Calculated properties

- Au8PbSi in P-42m: r2SCAN crystallographic density D_x 14.83 g/cm^3, energy relative to the most stable decomposition products 161 meV/atom, cohesive energy (E_coh) 3.36 eV/atom, density of states at the Fermi level 0.171 per eV per atom
- antifluorite beryllium carbide: r²SCAN+rVV10 crystallographic density D_x 2.48 g/cm^3, cohesive energy (E_coh) 5.46 eV/atom [observed: density 2.43 g/cm³ (antifluorite), cohesive energy 5.12 eV per atom (cubic, atomization energy from thermochemical data at 298 K)]